When triclinic Na2Ni2USe4 (space group P-1, No. 2) is calculated with DFT-r2SCAN, the energy above hull (E_hull) is 81 meV per atom, the cohesive energy of the solid is 4.05 eV/atom, the DOS(EF) is 0.27 per eV per atom, the unenhanced Sommerfeld coefficient γ is 5.67 mJ/(mol K²), the mass density is 6.02 g/cc and the formation energy E_f calculated with spin–orbit coupling (SOC) is -1.046 eV/atom.
When orthorhombic LaPt4Al (space group Cmmm, No. 65) is calculated with DFT-r2SCAN, the energy above hull (E_hull) is 0.0 meV per atom, the cohesive energy of the solid is 6.14 eV/atom, the DOS(EF) is 0.28 per eV per atom, the unenhanced Sommerfeld coefficient γ is 3.96 mJ/(mol K²), the mass density is 14.29 g/cc and the formation energy E_f calculated with spin–orbit coupling (SOC) is -1.063 eV/atom.
When orthorhombic TiNi6Al5 (space group Immm, No. 71) is calculated with DFT-r2SCAN, the energy above hull (E_hull) is 24 meV per atom, the cohesive energy of the solid is 4.85 eV/atom, the DOS(EF) is 0.48 per eV per atom, the unenhanced Sommerfeld coefficient γ is 13.6 mJ/(mol K²) and the mass density is 6.16 g/cc.
We ran DFT-r2SCAN on rhombohedral YAu2Ga (space group R-3m, No. 166) and found that its energy above hull (E_hull) is 77 meV per atom, its cohesive energy of the solid is 4.14 eV/atom, its DOS(EF) is 0.38 per eV per atom, its unenhanced Sommerfeld coefficient γ is 3.56 mJ/(mol K²), its mass density is 11.42 g/cc and its formation energy E_f calculated with spin–orbit coupling (SOC) is -0.698 eV/atom.